{"compound": "mercury cadmium telluride (HgCd2Te3)", "space_group": "Cmc2_1", "method": "r²SCAN+SOC", "remark": "The undoped crystal's own electrons and holes change the coefficient by 10 μV/K or more up to 10¹⁸ per cm³ at 600 K and up to 10¹⁹ at 900 K, and the second set's often at heavier doping and lower temperature too. Those values, of which some even have their sign reversed, hang on the gap, and on giving electrons and holes the same relaxation time. r2SCAN usually makes a gap too narrow. HSE06 gives these bands a gap of 0.76 eV", "undoped Seebeck coefficient (300 K) [μV/K]": -611, "undoped Seebeck coefficient (600 K) [μV/K]": -312, "undoped Seebeck coefficient (900 K) [μV/K]": -209}
{"compound": "HfSiTe", "space_group": "P4/nmm", "method": "HSE06+SOC", "undoped Seebeck coefficient (a, 600 K) [μV/K]": -3, "undoped Seebeck coefficient (c, 300 K) [μV/K]": -10, "undoped Seebeck coefficient (c, 600 K) [μV/K]": -18, "undoped Seebeck coefficient (c, 900 K) [μV/K]": -22}
{"compound": "W3MoSe6S2", "space_group": "P3m1", "method": "r²SCAN+SOC", "remark": "The undoped crystal's own electrons and holes change the coefficient by 10 μV/K or more up to 10¹⁸ per cm³ at 600 K and up to 10¹⁹ at 900 K, and the second set's often at heavier doping and lower temperature too. Those values, of which some even have their sign reversed, hang on the gap, and on giving electrons and holes the same relaxation time. r2SCAN usually makes a gap too narrow. HSE06 gives these bands a gap of 0.78 eV", "undoped Seebeck coefficient (a, 300 K) [μV/K]": -267, "undoped Seebeck coefficient (a, 600 K) [μV/K]": -147, "undoped Seebeck coefficient (a, 900 K) [μV/K]": -103}
{"compound": "calcium palladium oxide (CaPd3O4)", "space_group": "Pm-3n", "method": "r²SCAN+SOC", "remark": "The undoped crystal's own electrons and holes change the coefficient by 10 μV/K or more up to 10²⁰ per cm³ at 300 K, up to 10²¹ at 600 K and up to 10²¹ at 900 K, and the second set's often at heavier doping and lower temperature too. Those values, of which some even have their sign reversed, hang on the overlap, and on giving electrons and holes the same relaxation time. r2SCAN can close a real gap", "undoped Seebeck coefficient (300 K) [μV/K]": -9, "undoped Seebeck coefficient (600 K) [μV/K]": 19, "undoped Seebeck coefficient (900 K) [μV/K]": 26}